MoPd4 (R-3m) / r²SCAN / cell volume (hexagonal axes, Z = 3): 224.6 Å³ / volume per atom: 14.97 Å³
Cu2SnTaTe5 (No. 20) / r2SCAN+rVV10 / cell volume (Z = 4): 1061 Å³